RhAuTe4 [C2/m] by r²SCAN+rVV10 => energy above hull 24 meV/atom, cohesive energy 3.55 eV/atom, states at Fermi level 0.33 per eV per atom, unenhanced Sommerfeld coefficient 4.68 mJ/(mol K²), density 8.84 g/cm³, formation energy with spin-orbit coupling -0.269 eV/atom
CuHf10Sb5 [I422] by DFT (r2SCAN) => energy above hull 0.0 meV/atom, cohesive energy 5.55 eV/atom, states at Fermi level 0.48 per eV per atom, unenhanced Sommerfeld coefficient 18.2 mJ/(mol K²), density 12.25 g/cm³, formation energy with spin-orbit coupling -0.535 eV/atom
Pt7Sc4Si2 [Pbam] by DFT (r2SCAN) => energy above hull 0.0 meV/atom, cohesive energy 6.28 eV/atom, states at Fermi level 0.38 per eV per atom, unenhanced Sommerfeld coefficient 11.7 mJ/(mol K²), density 12.61 g/cm³, formation energy with spin-orbit coupling -1.237 eV/atom
Pd3Mg4 [R-3] by DFT (r2SCAN) => energy above hull 19 meV/atom, cohesive energy 3.35 eV/atom, states at Fermi level 0.31 per eV per atom, unenhanced Sommerfeld coefficient 5.11 mJ/(mol K²), density 6.04 g/cm³
ScSnTe3 [P21/m] by r²SCAN+rVV10 => energy above hull 76 meV/atom, cohesive energy 3.80 eV/atom, states at Fermi level 0.55 per eV per atom, unenhanced Sommerfeld coefficient 6.50 mJ/(mol K²), density 5.77 g/cm³, formation energy with spin-orbit coupling -0.756 eV/atom
RhCo2Fe3 [P4/mmm] by DFT (r2SCAN) => energy above hull 9 meV/atom, cohesive energy 5.03 eV/atom, states at Fermi level 0.51 per eV per atom, unenhanced Sommerfeld coefficient 7.20 mJ/(mol K²), density 8.87 g/cm³
Pd7Sr3B2 [R-3m] by DFT (r2SCAN) => energy above hull 3 meV/atom, cohesive energy 4.48 eV/atom, states at Fermi level 0.21 per eV per atom, unenhanced Sommerfeld coefficient 6.0 mJ/(mol K²), density 8.09 g/cm³
AlLa4SbN [Cmcm] by r²SCAN+rVV10 => energy above hull 100 meV/atom, cohesive energy 5.02 eV/atom, states at Fermi level 0.70 per eV per atom, unenhanced Sommerfeld coefficient 11.55 mJ/(mol K²), density 5.84 g/cm³, formation energy with spin-orbit coupling -0.985 eV/atom
In4Ag2EuNa [Amm2] by DFT (r2SCAN) => energy above hull 17 meV/atom, cohesive energy 2.65 eV/atom, states at Fermi level 0.42 per eV per atom, unenhanced Sommerfeld coefficient 7.92 mJ/(mol K²), density 7.24 g/cm³
Ca2PtSn3 [Cm] by DFT (r2SCAN) => energy above hull 66 meV/atom, cohesive energy 3.98 eV/atom, states at Fermi level 0.42 per eV per atom, unenhanced Sommerfeld coefficient 5.88 mJ/(mol K²), density 6.93 g/cm³, formation energy with spin-orbit coupling -0.699 eV/atom
CuPd2La3 [P2_1/m] by DFT (r2SCAN) => energy above hull 8 meV/atom, cohesive energy 4.59 eV/atom, states at Fermi level 0.76 per eV per atom, unenhanced Sommerfeld coefficient 10.74 mJ/(mol K²), density 7.53 g/cm³
GaIr2Mg [Fm-3m] by DFT (r2SCAN) => energy above hull 0.0 meV/atom, cohesive energy 5.21 eV/atom, states at Fermi level 0.23 per eV per atom, unenhanced Sommerfeld coefficient 2.20 mJ/(mol K²), density 14.14 g/cm³, formation energy with spin-orbit coupling -0.480 eV/atom
CaY5Mg4 [P4/mmm] by DFT (r2SCAN) => energy above hull 30 meV/atom, cohesive energy 3.01 eV/atom, states at Fermi level 0.90 per eV per atom, unenhanced Sommerfeld coefficient 21.3 mJ/(mol K²), density 3.25 g/cm³
VIn2F4 [Pbam] by r²SCAN+U => energy above hull 83 meV/atom, states at Fermi level 0.02 per eV per atom, unenhanced Sommerfeld coefficient 0.35 mJ/(mol K²), density 4.68 g/cm³
PtTi6C4 [Cmcm] by DFT (r2SCAN) => energy above hull 14 meV/atom, cohesive energy 6.81 eV/atom, states at Fermi level 0.33 per eV per atom, unenhanced Sommerfeld coefficient 8.5 mJ/(mol K²), density 6.67 g/cm³, formation energy with spin-orbit coupling -0.968 eV/atom
BiSn3Pt4La2 [P-4m2] by DFT (r2SCAN) => energy above hull 78 meV/atom, cohesive energy 5.15 eV/atom, states at Fermi level 0.58 per eV per atom, unenhanced Sommerfeld coefficient 13.6 mJ/(mol K²), density 11.51 g/cm³, formation energy with spin-orbit coupling -0.848 eV/atom
MnNb2B2 [Immm] by DFT (r2SCAN) => energy above hull 57 meV/atom, cohesive energy 6.32 eV/atom, states at Fermi level 0.35 per eV per atom, unenhanced Sommerfeld coefficient 4.15 mJ/(mol K²), density 7.53 g/cm³
Pd2Rh3Ca8 [Cmmm] by DFT (r2SCAN) => energy above hull 75 meV/atom, cohesive energy 3.55 eV/atom, states at Fermi level 0.53 per eV per atom, unenhanced Sommerfeld coefficient 16.4 mJ/(mol K²), density 4.19 g/cm³
PdRhNi [Cm] by DFT (r2SCAN) => energy above hull 49 meV/atom, cohesive energy 4.69 eV/atom, states at Fermi level 1.04 per eV per atom, unenhanced Sommerfeld coefficient 7.32 mJ/(mol K²), density 11.17 g/cm³
Ga2Pd4ZrSc [P-6m2] by DFT (r2SCAN) => energy above hull 23 meV/atom, cohesive energy 4.80 eV/atom, states at Fermi level 0.63 per eV per atom, unenhanced Sommerfeld coefficient 12.00 mJ/(mol K²), density 8.56 g/cm³
Sn3Fe2 [P-4c2] by DFT (r2SCAN) => energy above hull 273 meV/atom, cohesive energy 3.55 eV/atom, states at Fermi level 0.09 per eV per atom, unenhanced Sommerfeld coefficient 1.05 mJ/(mol K²), density 8.16 g/cm³, formation energy with spin-orbit coupling 0.275 eV/atom
Al2In3La3 [Cmcm] by DFT (r2SCAN) => energy above hull 26 meV/atom, cohesive energy 3.87 eV/atom, states at Fermi level 0.33 per eV per atom, unenhanced Sommerfeld coefficient 6.16 mJ/(mol K²), density 6.09 g/cm³
Mg2CuGe [P21/m] by DFT (r2SCAN) => energy above hull 139 meV/atom, cohesive energy 2.94 eV/atom, states at Fermi level 0.28 per eV per atom, unenhanced Sommerfeld coefficient 2.64 mJ/(mol K²), density 4.45 g/cm³
In2Cu2PtPdTi2 [P-4m2] by DFT (r2SCAN) => energy above hull 33 meV/atom, cohesive energy 4.43 eV/atom, states at Fermi level 0.47 per eV per atom, unenhanced Sommerfeld coefficient 8.96 mJ/(mol K²), density 9.93 g/cm³, formation energy with spin-orbit coupling -0.464 eV/atom